Zn3Sb2 (C2/m) by r²SCAN+rVV10 -> formation energy per atom 0.0 eV/atom; vs measured: Zn3Sb2 (phase not stated): formation enthalpy = -30.5 kJ/mol, or -0.0632 eV/atom (298 K)
Nb4 Ta1 W1 (Cmmm, No. 65) by PET-OMat-S (machine-learned potential) -> lowest zone-center optical phonon frequency (negative if imaginary) 115.6 cm⁻¹
WNb (P21/m) by PBEsol+DMFT -> max. long-lived d moment (PM state) 0.093 μ_B, instantaneous d-shell moment (maximum over sites) 1.714 μ_B, quasiparticle mass enhancement 1/Z 1.050
Ir2 Mn1 Se4 (Fd-3m, No. 227) by HSE06 hybrid DFT -> calculated minimum direct band gap 1.66 eV
Ga2 Nb1 (I4_1/amd, No. 141) by r2SCAN meta-GGA -> L* value 76, CIELAB a* (+ red, − green) 1, CIELAB yellow-blue coordinate b* 9, CIELAB chroma C* 9
Fe3 Na5 O10 Sb2 (P1, No. 1) by r²SCAN+U -> min. optical phonon freq. (Γ point) 88 cm⁻¹
Ca2 Pt7 (R-3m, No. 166) by r2SCAN meta-GGA -> real part of the dielectric function at 633 nm -12, imaginary relative permittivity (2nk) at 633 nm 21
InGaAs2(100) [zincblende (110)] with a Sn(100) overlayer by r²SCAN+rVV10 with HSE06 band edges (remark: this method failed a lab check: a barrier's change between two metals on one substrate) -> barrier height ΦBn 0.11 eV, barrier height ΦBp 0.45 eV
Ba2RhPd3In4 (P-4m2) by r2SCAN meta-GGA -> average QTAIM atomic volume of Ba 26.6 Å3, average QTAIM atomic volume of Rh 24.1 Å3, average QTAIM atomic volume of Pd 25.4 Å3, average QTAIM atomic volume of In 22.6 Å3
Ca2InN2 (C2/m) by r2SCAN meta-GGA -> bulk modulus K 73 GPa
CaCdI4 (C2/m) by r²SCAN shifted to the HSE06 gap + spin-orbit coupling -> principal refractive index at 589 nm (axis close to the bc-plane normal) 2.16, refractive index at 5° from [001] at a wavelength of 589 nm 2.20, refractive index for 589 nm light polarised parallel to the b-axis 2.20
Br6 Cs1 Li1 Re1 (P-31c, No. 163) by r²SCAN+rVV10 -> EFG tensor eigenvalue Vzz for Cs -7.20 ×10²¹ V/m², cesium electric field gradient (EFG) asymmetry parameter 0.01, magnitude of e²qQ/h at the Cs site 0.597 MHz, highest-frequency Cs NQR line 0.128 MHz, EFG tensor eigenvalue Vzz for Li 0.011 ×10²¹ V/m², lithium electric field gradient (EFG) asymmetry parameter 0.11